First-principles data

Na2In2GeS6 in No. 9
functional: revPBE+D3
conventional cell volume: 1064 Å³
number of atoms in the cell: 44
volume per atom: 24.19 Å³

PtPd2Tl in No. 123
functional: DFT (PBEsol)
conventional cell volume (4 atoms): 64.96 Å³

LiZrSe2 in No. 164
functional: PET-OMAD-S (machine-learned potential)
unit-cell volume: 77.40 Å³
number of formula units Z: 1
volume per atom: 19.35 Å³

BaAgAs in No. 194
functional: DFT (PBE)
volume of the conventional unit cell (Z = 2): 171.0 Å³
volume per atom: 28.51 Å³

In3GaP3As in Amm2
functional: optB86b-vdW
cell volume V: 403.8 Å³
number of formula units Z: 2

Au2RuMoO6 in No. 7
functional: r2SCAN meta-GGA
conventional cell volume: 257.6 Å³
number of formula units Z: 2

GaB3As3Sb in P3m1
functional: SevenNet-0+D3(BJ) (machine-learned potential)
volume of the conventional unit cell: 132.7 Å³
number of atoms in the cell: 8
volume per atom: 16.59 Å³

MgCd2ZnSe4 in No. 160
functional: r2SCAN meta-GGA
volume of the conventional unit cell (hexagonal axes): 639.4 Å³
number of formula units Z: 3

Cs3TaS4 in No. 217
functional: DFT (PBE)
cell volume: 623.8 Å³
number of formula units Z: 2
volume per atom: 38.99 Å³

YTa2Os3 in No. 123
functional: r2SCAN meta-GGA
cell volume (6 atoms): 104.9 Å³

Cs3KAu2As2 in No. 6
functional: PBEsol+D3(BJ)
unit cell volume (8 atoms): 249.6 Å³

Sn3Mg3Se5Te in No. 156
functional: MACE-MPA-0 (machine-learned potential)
unit cell volume (Z = 1): 399.4 Å³

GaAl3N4 in No. 8
functional: PET-OMAD-S (machine-learned potential)
unit cell volume: 171.2 Å³
number of formula units Z: 2
volume per atom: 10.70 Å³

BaU2O6 in No. 62
functional: r2SCAN+U
volume of the conventional unit cell (Z = 4): 610.6 Å³

CsCl-type YAg
functional: DFT (PBEsol)
unit-cell volume (2 atoms): 45.93 Å³

Ba3Hf2TiO9 in No. 123
functional: DFT (PBEsol)
conventional cell volume: 208.5 Å³
number of atoms in the cell: 15
volume per atom: 13.90 Å³

InAl2Br8 in No. 12
functional: r2SCAN+rVV10
volume of the unit cell: 717.0 Å³
number of formula units Z: 2
volume per atom: 32.59 Å³

Ir2PtNi in I-4m2
functional: r2SCAN meta-GGA
volume of the unit cell (8 atoms): 108.7 Å³

Sr2ZrTiO6 in No. 123
functional: DFT (PBE)
cell volume (10 atoms): 133.9 Å³

CaHfNi2C2 in No. 115
functional: DFT-LDA
unit cell volume (6 atoms): 81.66 Å³

Ni3Si in Pm-3m
functional: DFT-LDA
unit cell volume (Z = 1): 40.48 Å³
volume per atom: 10.12 Å³

Sc2SbTe3 in No. 11
functional: r2SCAN+rVV10
unit-cell volume (Z = 12): 2169 Å³

Pd6AgZn in No. 123
functional: r2SCAN meta-GGA
unit-cell volume: 119.7 Å³
number of formula units Z: 1

Li3AcAs2 in No. 164
functional: HSE06 hybrid DFT
volume of the unit cell (Z = 1): 121.6 Å³
volume per atom: 20.27 Å³

Zr2HfC2N in No. 164
functional: MS2
cell volume: 74.50 Å³
number of formula units Z: 1

KSc8Ta8C12Br8 in No. 164
functional: r2SCAN meta-GGA
unit-cell volume: 629.4 Å³
number of atoms in the cell: 37

BaCo3O6 in No. 176
functional: r2SCAN meta-GGA
volume of the unit cell: 254.2 Å³
number of formula units Z: 2

Ge3Sn3C2 in R3m
functional: MACE-MPA-0 (machine-learned potential)
volume of the conventional unit cell (hexagonal axes): 491.0 Å³
number of formula units Z: 3

KHgPdCl6 in C2
functional: r2SCAN+rVV10
cell volume (18 atoms): 500.2 Å³

Zr2GeSiO8 in No. 12
functional: vdW-DF-C09
unit cell volume (24 atoms): 260.2 Å³

LiSrYS3 in C2/m
functional: r2SCAN meta-GGA
unit cell volume: 542.4 Å³
number of formula units Z: 4

KNb3O8 in No. 63
functional: HSE06+D3
conventional cell volume: 703.2 Å³
number of atoms in the cell: 48
volume per atom: 14.65 Å³